La4InSi3 [Pmm2]
functional: r²SCAN
number of electrons in occupied 5d states per La atom: 2.2
centroid of the occupied La 5d PDOS (EF = 0): -1.72 eV
number of electrons in occupied 4f states per La atom: 0.1
centroid of the occupied La 4f PDOS (EF = 0): -1.45 eV
number of electrons in occupied 5s states per In atom: 1.1
centroid of the occupied In 5s PDOS (EF = 0): -5.53 eV

Ca2Pd5Ge2 [P4/mmm]
functional: r²SCAN
interband part of Im ε(ω) at a photon energy of 0.5 eV: 61
interband part of Im ε(ω) at a photon energy of 0.75 eV: 44
interband part of Im ε(ω) at a photon energy of 1 eV: 30
interband part of Im ε(ω) at a photon energy of 1.25 eV: 33
interband part of Im ε(ω) at a photon energy of 1.5 eV: 21
interband part of Im ε(ω) at a photon energy of 2 eV: 17

Ca2PF [Pmmn, no. 59], (001)-plane biaxial strain: +3%
functional: HSE06
unit-cell parameter a: 4.005 angstrom
b lattice parameter: 4.406 angstrom
lattice parameter c: 10.01 angstrom
crystallographic density Dx: 2.446 g/cm³
mean nearest-neighbour (NN) spacing: 2.620 angstrom
shortest F–neighbor distance in the first coordination shell: 2.338 angstrom

TiTa2Rh9 [P4/mmm, no. 123]
functional: r²SCAN
mean atoms-in-molecules (AIM) charge on Ti: 1.56 e
mean atoms-in-molecules (AIM) charge on Ta: 1.60 e
mean atoms-in-molecules (AIM) charge on Rh: -0.53 e